First-principles data

Task: estimate the DFT-r2SCAN result for Zn2LaAsN (space group No. 63).
Answer: volume 17.1 Å^3/atom

Task: estimate the DFT-r2SCAN result for Sn12Cu4Sr (space group No. 204).
Answer: volume-specific absorption cross-section σ_abs/V of a small sphere in H₂O (400–700 nm) 11 μm²/μm³ and volume-specific absorption cross-section σ_abs/V of a small sphere in H₂O (700–1350 nm) 2.3 μm²/μm³

Task: estimate the DFT-r2SCAN result for Al3In2Ba3 (space group No. 194).
Answer: rigidity modulus 21.5 GPa, Young's modulus 53.6 GPa, Poisson's ratio σ 0.24, density 4.85 g/cm3, bulk modulus (K) 34.9 GPa and universal anisotropy factor A_U 0.43

Q: What does r2SCAN+rVV10 give for C10H10Br6N2O2U (space group No. 2)?
A: The m*_DOS (electrons) is 27 m0, the effective conduction band density of states (300 K) is 3.6e+21 per cm³, the gap to the next-higher conduction band is 0.13 eV, the effective mass (holes) is 11 m0, the valence-band density-of-states effective mass is 10 m0 and the effective density of states at the valence band edge at 300 K is 8.4e+20 per cm³.

Q: What does r2SCAN+U give for CrCaF6 (space group No. 225)?
A: The average Bader volume of Ca is 12.0 Å3, the average Bader volume of Cr is 6.3 Å3 and the average Bader volume of F is 16.4 Å3.

Q: What does DFT (LDA) give for NiMgP (space group No. 129)?
A: The bulk modulus B_0 is 123 GPa.

Q: What does DFT-r2SCAN give for BiSnPd4Mg2 (space group No. 166)?
A: The N(E_F) with SOC is 0.34 per eV per atom.

Task: estimate the r2SCAN+rVV10 and r2SCAN result for InSe3 (space group No. 1) (remark: signs depend on the cell's orientation).
Answer: d11 coefficient 11.2 pC/N, d12 coefficient 4.6 pC/N, d13 coefficient -15.9 pC/N, d14 coefficient -22.9 pC/N, d15 coefficient -9.0 pC/N and d16 coefficient 1.7 pC/N

Q: What does DFT-HSE06 give for CrSn(SO4)2 (space group C2/m)?
A: The calculated energy band gap is 3.16 eV.

Task: estimate the DFT-r2SCAN result for LaIrGaN (space group P4/nmm).
Answer: real part of the dielectric constant at a wavelength of 633 nm 7.3 and imaginary part of the dielectric function at 633 nm 4.7

Q: What does DFT-HSE06 give for the BiSiTe3(0001) surface (space group No. 148) (terminated by 3 Te, with Si beneath, from the bulk band edges)?
A: The conduction band minimum below the vacuum level is 3.93 eV.

Task: estimate the DFT-r2SCAN result for antiferroelectric lead zirconium oxide.
Answer: electron effective mass 0.40 m0

Task: estimate the DFT-PBEsol result for Cs2O (space group R-3m) (on the lattice of Rb2O).
Answer: avg. NN distance r_NN 2.815 angstrom and average nearest-neighbor distance at the 3-coordinate Cs site 2.815 angstrom

Task: estimate the r2SCAN+rVV10 result for Rb4AgAuAs2 (space group C2/m).
Answer: nearest-neighbour Au–As distance 2.51 angstrom, nearest-neighbour Ag–As distance 2.53 angstrom and nearest-neighbour Rb–As distance 3.51 angstrom

Q: What does r2SCAN+rVV10 give for TeOF2 (space group Pca21)?
A: The m*_DOS (electrons) is 0.91 m0, the effective conduction band density of states (300 K) is 2.2e+19 per cm³, the gap to the next-higher conduction band is 0.21 eV, the effective mass (holes) is 4.0 m0, the valence-band density-of-states effective mass is 7.7 m0 and the effective density of states at the valence band edge at 300 K is 5.4e+20 per cm³.

Task: estimate the DFT-r2SCAN result for In2GaAlN4 (space group Pm).
Answer: ΔE_f -0.51 eV/atom

Q: What does DFT-r2SCAN give for SnRh5Mg2P2 (space group No. 127)?
A: The worst-axis resistivity scaling figure of merit ρ_0 × λ is 39.4 ×10⁻¹⁶ Ω m².

Task: estimate the r2SCAN+rVV10 with HSE06 band edges result for an In vacancy in InAsSe3 (space group No. 36) (in the growth that favours it most) (remark: further charges may be stable).
Answer: ΔH_f (E_F = E_VBM + E_g/2) 0.60 eV

Task: estimate the r2SCAN+rVV10 result for a cubic PbSe (110)/rhombohedral GeTe (11-20) stack.
Answer: work of separation W_sep 0.94 J m⁻² and shortest interatomic distance across the interface 2.63 angstrom

Task: estimate the DFT-r2SCAN result for Zr2Pd2AgAuIn2 (space group P-4m2).
Answer: elastic stiffness C11 205 GPa, elastic stiffness C12 77.4 GPa, elastic stiffness C13 133 GPa, elastic stiffness C33 149 GPa, elastic stiffness C44 56.7 GPa and elastic stiffness C66 7.7 GPa

Q: What does DFT-r2SCAN give for Co5Ir3 (space group C2/c)?
A: The ΔE_f is 0.03 eV/atom.

Q: What does DFT-r2SCAN give for NaGaUO5 (space group C2/c)?
A: The ΔE_f is -2.67 eV/atom.

Q: What does r2SCAN+D3(BJ) give for Be2CdMgTe4 (space group No. 156)?
A: The volume is 27.7 Å^3/atom.

Q: What does r2SCAN+rVV10 give for SnZrS4 (space group No. 11)?
A: The net magnetization is 0.00 μB/atom.